Simulation summary

Q: What does GGA-PBE give for D023 HfAl3 in I4/mmm?
A: The cell volume V (16 atoms) is 275.4 Å³ and the volume per atom is 17.21 Å³.

Task: estimate the HSE06 result for Zr₄C₃ in R3̄m, No. 166.
Answer: cell volume V (hexagonal axes, 21 atoms) 310.8 Å³

Task: estimate the r2SCAN+rVV10 result for InNaI₄ in P2₁2₁2₁, No. 19.
Answer: cell volume V (24 atoms) 967.0 Å³

Q: What does rVV10 give for ZrSe2I2 in C2/m?
A: The cell volume V is 657.9 Å³ and the number of atoms in the cell is 20.